* cadmium telluride, Ag_Cd-Na_Cd complex: hybrid DFT (HSE06) pairing energy for Ag_Cd (q = 0) + Na_Cd (q = -1) + h⁺ → (Ag_Cd–Na_Cd) (q = 0) (positive means attraction) 0.77 eV, pairing energy for Ag_Cd (q = -1) + Na_Cd (q = -1) → (Ag_Cd–Na_Cd) (q = -2) (positive means attraction) -0.32 eV
* Li2SrI4 (space group C2/m): r²SCAN+rVV10 atomic volume 38.0 Å³/atom
* Mn2FeGe5 (space group P-4n2), at 600 K: DFT (r2SCAN) (remark: metallic, and in good metals electrons carry most of the heat; the lattice part leaves out scattering by electrons, so may be too high) grain-interior phonon thermal conductivity parallel to a at 100 nm grain size 1.3 W/mK, phonon thermal conductivity in the b direction inside one 100 nm grain 1.3 W/mK, intragranular κ_lat along the c axis (grain size 100 nm) 0.95 W/mK
* KGeO6I (space group P312, trigonal): r²SCAN+D3(BJ) enthalpy of formation -1.23 eV/atom
* TiN(001)/La2O3(0001): r²SCAN+rVV10 (remark: this method failed a lab check: a work of adhesion's change between two substrates) work of separation 0.910 J m-2, Wad (capped at 2γ_metal) 0.905 J m-2, Young–Dupré contact angle 119 degrees
* CdZn4Se5 (space group I-4m2, tetragonal): DFT (r2SCAN) bulk elastic modulus 62 GPa
* V6GaAl2 (space group P-1): DFT (r2SCAN) atomic volume 13.9 Å³/atom
* La3Cu2Zn (space group Cmmm, orthorhombic): DFT (r2SCAN) DOS at EF 0.77 per eV per atom
* BiMg2InO6 (space group R3, rhombohedral): hybrid DFT (HSE06) calculated Eg^dir 2.66 eV, calculated band gap including spin-orbit coupling 2.62 eV
* AcP3O9 (space group C2221, orthorhombic): DFT (r2SCAN) calculated Eg^dir 6.12 eV, calculated band gap including spin-orbit coupling 6.12 eV
* ZnGa2O4(100) on FeGa3(001): r²SCAN+rVV10 minimum atom–atom distance between film and substrate 1.86 Å
* RbBa3SrFe4TaO13 (space group P63mc, hexagonal): DFT (r2SCAN) enthalpy of formation -2.48 eV/atom
* BaSrZnP2 (space group Cmc21, orthorhombic): DFT (PBEsol) electron band mass 0.33 m₀
* Sm5Ga3 (space group P4/ncc): DFT (r2SCAN) samarium 5d density of states at the Fermi energy per eV per samarium atom 0.83, gallium 4s density of states at the Fermi energy per eV per gallium atom 0.020, gallium 4p density of states at the Fermi energy per eV per gallium atom 0.34
* hexachlorobenzene (space group P21/c, monoclinic): PET-MAD-S 1.6+D3(BJ) (machine-learned potential) shear modulus (VRH average) 4.69 GPa, Young's modulus E in the Hill approximation 12.32 GPa, ν_VRH 0.314
* K3La2ScSe6 (space group C2/m, monoclinic): r²SCAN+rVV10 mean Bader basin volume V_Bader of K 21.6 Å^3, mean Bader basin volume V_Bader of La 22.1 Å^3, mean Bader basin volume V_Bader of Sc 11.4 Å^3, mean Bader basin volume V_Bader of Se 39.5 Å^3
* Fd-3m Mg2GeO4(111) on P63/mmc WSe2(0001): r²SCAN+rVV10 work of separation 0.48 J m-2, minimum atom–atom distance between film and substrate 2.97 Å, dipole potential step across the interface 0.51 eV
* La3MgRh (space group C2/m, monoclinic): DFT (r2SCAN) mean Bader basin volume V_Bader of La 29.5 Å^3, mean Bader basin volume V_Bader of Mg 33.1 Å^3, mean Bader basin volume V_Bader of Rh 28.8 Å^3
* diniobium carbide (space group P-3m1, trigonal): PBEsol+DMFT highest long-lived on-site d-electron moment in the paramagnetic (PM) phase 0.088 μB, largest instantaneous d-electron local moment 1.683 μB, quasiparticle mass enhancement 1.076
* La2CoAgIn (space group P4/mmm): DFT (r2SCAN) atomic volume 26.9 Å³/atom
* La4Co3RhGe4 (space group P-42m, tetragonal), double counting: fixed, kelvin: 600: PBEsol+DMFT at 600 K with a fixed double counting smaller of the magnetic-ion shares of the valence and conduction band edge states in DMFT, taken as 0 when no gap exists or a wide band sets it 0.00 %
* hexaindium heptasulfide (space group P21/m, monoclinic), electron carriers: r²SCAN + SOC (remark: The undoped crystal's own electrons and holes change the coefficient by 10 μV/K or more up to 10¹⁸ per cm³ at 600 K and up to 10¹⁹ at 900 K, and the second set's often at heavier doping and lower temperature too. Those values hang on the gap, and on giving electrons and holes the same relaxation time. r2SCAN usually makes a gap too narrow. HSE06 gives these bands a gap of 0.81 eV) maximum S²σ/τ at 300 K for abs(S) ≥ 100 μV/K 6.4 ×10¹⁰ W/(m K² s)
* NaInGe (space group F-43m, cubic), point defect Va_Ge (q = 0), simulation box of 24 atoms: DFT (LDA) density of states N(E) averaged over approximately EF ± 0.4 eV 0.153 states/eV per atom
* X1-thulium oxyorthosilicate: DFT (r2SCAN) average QTAIM charge of Tm 2.24 e, average QTAIM charge of Si 3.31 e, average QTAIM charge of O -1.56 e